DFT results

According to r²SCAN, Au3Ga7Yb (R-3c, No. 167) has an Yb 5d partial density of states at the Fermi level per eV per Yb atom of 0.48, an Yb 4f partial density of states at the Fermi level per eV per Yb atom of 1.53, an Au 5d partial density of states at the Fermi level per eV per Au atom of 0.074, a Ga 4s partial density of states at the Fermi level per eV per Ga atom of 0.063 and a Ga 4p partial density of states at the Fermi level per eV per Ga atom of 0.31.